Computed values

With SevenNet-l3i5 (machine-learned potential), we obtain for hexagonal La₂Ni₂SiAs (P6̄m2) a lowest zone-centre optic mode frequency (negative when imaginary) of 61.30 1/cm.
Calculations on W10AgAu (C2/m) (on the lattice of Ta10AgAu) with DFT (r2SCAN) yield a lowest zone-centre optic mode frequency (negative when imaginary) of 40.17 1/cm.
With DFT (PBEsol), we obtain for tetragonal BaAl₂Se₄ (I4/m) a lowest zone-centre optic mode frequency (negative when imaginary) of -53.76 1/cm.
With MACE-MPA-0 (machine-learned potential), we obtain for rhombohedral sodium hydrogen selenide (R3̄m) a lowest zone-centre optic mode frequency (negative when imaginary) of -96.09 1/cm.
With SevenNet-l3i5 (machine-learned potential), we obtain for hexagonal Au₃Ag₃Sn₂ (P6̄m2) a lowest zone-centre optic mode frequency (negative when imaginary) of 11.51 1/cm.
Calculations on Ba2BiSbO6 (R-3) (+1% biaxial strain in the (0001) plane) with DFT (r2SCAN) yield a lowest zone-centre optic mode frequency (negative when imaginary) of 52.91 1/cm, an average ε∞ of 4.927, a long-wavelength index of refraction (isotropic average) of 2.220 and a birefringence n∥ − n⊥ relative to the optic axis of -0.049.
Calculations on tetragonal Sr₂GaO₄ (I4/mmm) (on the lattice of Sr2AlO4) with DFT (PBEsol) yield a lowest zone-centre optic mode frequency (negative when imaginary) of 122.1 1/cm.
With rVV10, we obtain for monoclinic C₈H₈Br₄ (P2₁/c) (at 2 GPa) a lowest zone-centre optic mode frequency (negative when imaginary) of 37.10 1/cm.
With SevenNet-0 (machine-learned potential), we obtain for ZnNi2Sb (Fm-3m) a lowest zone-centre optic mode frequency (negative when imaginary) of 84.19 1/cm.
Calculations on tetragonal BaSiN₂ (I4̄2d) (+2.4% biaxial strain in the (110) plane, other dimensions held) with DFT (r2SCAN) yield a lowest zone-centre optic mode frequency (negative when imaginary) of 68.45 1/cm, an average ε∞ of 5.625 and a long-wavelength index of refraction (isotropic average) of 2.372.
Calculations on L12 Ni₃Mn (Pm3̄m) with DFT-LDA yield a lowest zone-centre optic mode frequency (negative when imaginary) of 227.5 1/cm.
Calculations on tetragonal W₈Pd (I4/mmm) with DFT (r2SCAN) yield a lowest zone-centre optic mode frequency (negative when imaginary) of 78.54 1/cm.